Calculated properties

[DFT (r2SCAN)] zinc metaborate (No. 122): magnetic moment = 0.00 μB/formula unit
[DFT (r2SCAN)] LiAg2VO4 (lithium silver vanadium oxide) (No. 31): net magnetic moment = 0.00 μB per formula unit
[r2SCAN+rVV10] In4SnBi2Te (indium tin bismuth telluride) (No. 99): total spin moment = 0.00 μB/formula unit
[DFT (r2SCAN)] Y2Mo3N6 (yttrium molybdenum nitride) (No. 193): total magnetic moment = 0.00 μB per formula unit
[r2SCAN+rVV10] MoMn2As2 (molybdenum manganese arsenide) (No. 12) (remark: the magnetic order is undecided): magnetic moment per formula unit = 0.00 μB
[DFT (r2SCAN)] MnNb2Rh3 (P4/mmm) (remark: not the ground state): total magnetic moment = 4.47 μB per formula unit
[DFT (r2SCAN)] Na2CaTe2O8 (No. 3): magnetic moment = 0.00 μB per formula unit
[AM05] Co-Pt-Ni compound Co2PtNi3 (No. 156) (remark: another spin order may be lower): magnetic moment per formula unit = 5.68 μB
[r2SCAN+rVV10] EuSiF6 (No. 166) (remark: the magnetic order is undecided): magnetic moment per formula unit = 7.00 μB
[hybrid DFT (HSE06)] manganese(II) iodide (No. 12): magnetic moment = 0.00 μB per formula unit
[hybrid DFT (HSE06)] K2AuAs (potassium gold arsenide) (No. 63): total spin moment per formula unit = 0.00 μB
[r2SCAN+rVV10] La2IBr2 (No. 12): net moment = 0.00 μB/formula unit